First-principles data

- PdSeS (Pca2₁, no. 29), temperature: 900, bands: hse06, carriers: electrons, doping: 19: strained cells' stresses (r2SCAN+rVV10) longitudinal modulus, as AMSET was given it 79 GPa